Computed values

| Formula | Symmetry | System | Theory | Energy of cleavage [J/m²] |
|---|---|---|---|---|
| TaTe<sub>4</sub>I | P-1 | two-dimensional crystal, layer count 1 | rVV10 | 0.4 |